BeHg$_{2}$ZnSeTe$_{3}$ [Pm] | PET-MAD-S 1.6 (machine-learned potential) | unit cell volume (8 atoms): 228.9 Å³